DFT results

PBE gives Ga5AlAs6 (space group P3m1) a unit cell volume of 286.9 Å³ and a number of formula units Z of 1.
r²SCAN gives MoCr4Mg (space group F-43m) a unit cell volume (24 atoms) of 314.2 Å³ and a volume per atom of 13.09 Å³.
r²SCAN gives Sr3GaO2 (space group Pmmn) a unit cell volume (48 atoms) of 1034 Å³ and a volume per atom of 21.54 Å³.
MACE-MPA-0 (machine-learned potential) predicts that cubic SnO2 (space group Pa-3) has a unit cell volume (Z = 4) of 137.2 Å³ and a volume per atom of 11.44 Å³.
r²SCAN predicts that YPdIn (space group P-62m) has a unit cell volume (Z = 3) of 195.8 Å³.
PBEsol gives Fe2CuPt3Ni2 (space group Pmmm) (remark: not the ground state) a unit cell volume of 102.5 Å³, a number of atoms in the cell of 8 and a volume per atom of 12.81 Å³.
r²SCAN gives Te (space group P3_121) a unit cell volume (3 atoms) of 109.4 Å³ and a volume per atom of 36.45 Å³.
PET-OMat-S (machine-learned potential) gives Co2SbO6 (space group P-31m) a unit cell volume (9 atoms) of 87.60 Å³ and a volume per atom of 9.734 Å³.
r²SCAN gives Ga5N3S3 (space group Pmm2) a unit cell volume of 165.8 Å³ and a number of atoms in the cell of 11.
PBEsol gives MnFe3PtNi3 (space group P-4m2) a unit cell volume (8 atoms) of 91.24 Å³ and a volume per atom of 11.40 Å³.
r²SCAN gives LiGdF4 (space group I4_1/a) a unit cell volume of 297.1 Å³ and a number of formula units Z of 4.
r²SCAN+rVV10 gives K3Ce3TiSe8 (space group R-3m) a unit cell volume (hexagonal axes) of 1413 Å³ and a number of atoms in the cell of 45.
r²SCAN predicts that KZn2InF6 (space group P4/mmm) has a unit cell volume of 135.9 Å³ and a number of formula units Z of 1.
r²SCAN+rVV10 gives Rb2CrF6 (space group P-3m1) a unit cell volume of 135.6 Å³ and a number of formula units Z of 1.
PBE gives Na3CrO3N (space group Pmn2_1) a unit cell volume of 246.2 Å³ and a number of formula units Z of 2.
r²SCAN gives La4O5 (space group P-3m1) a unit cell volume of 668.2 Å³, a number of formula units Z of 4 and a volume per atom of 18.56 Å³.
r²SCAN+rVV10 predicts that ordered YTe0.2Se0.8 (space group C2/m) has a unit cell volume (20 atoms) of 493.0 Å³.
SG4 predicts that In5P2Bi2Sb (space group C2) has a unit cell volume of 630.4 Å³ and a number of formula units Z of 2.
WC predicts that sperrylite (PtAs2) has a unit cell volume (Z = 4) of 218.4 Å³.
TM gives TaSi2C3 (space group P3m1) a unit cell volume of 69.05 Å³ and a number of atoms in the cell of 6.
PET-OMat-S+D3(BJ) (machine-learned potential) predicts that Zr2BrCl3I4 (space group P1) has a unit cell volume of 346.3 Å³ and a number of formula units Z of 1.
HSE06 predicts that SbGa3Se4Te2 (space group Cm) has a unit cell volume (20 atoms) of 608.8 Å³.
PBEsol predicts that ordered In0.5Al0.5N (space group P3m1) has a unit cell volume (4 atoms) of 51.61 Å³.
HSE06+D3 predicts that CdAl2Te4 (space group I-42m) has a unit cell volume (Z = 2) of 425.7 Å³ and a volume per atom of 30.41 Å³.
PBE predicts that Ni3Cu3In2 (space group R-3m) has a unit cell volume (hexagonal axes, 24 atoms) of 328.6 Å³ and a volume per atom of 13.69 Å³.
CHGNet 0.3.0 (machine-learned potential) gives B2Al4P5As (space group P3m1) a unit cell volume of 210.8 Å³, a number of atoms in the cell of 12 and a volume per atom of 17.56 Å³.
PBE+D4 gives NaLiCl2 (space group P4/mmm) a unit cell volume of 79.96 Å³ and a number of atoms in the cell of 4.
PBEsol predicts that FeCoSi2 (space group C2/m) has a unit cell volume (Z = 2) of 82.73 Å³ and a volume per atom of 10.34 Å³.
r²SCAN predicts that SnSiO4 (space group P321) has a unit cell volume of 233.1 Å³, a number of formula units Z of 2 and a volume per atom of 19.42 Å³.
PET-OMat-S (machine-learned potential) gives LaFeGa5 (space group P4/mmm) (remark: not the ground state) a unit cell volume of 133.6 Å³, a number of formula units Z of 1 and a volume per atom of 19.09 Å³.
LDA predicts that HfZrTiSiO8 (space group P2) has a unit cell volume (Z = 1) of 139.7 Å³ and a volume per atom of 11.64 Å³.
r²SCAN predicts that TlBiSnO6 (space group P312) has a unit cell volume (Z = 1) of 121.4 Å³.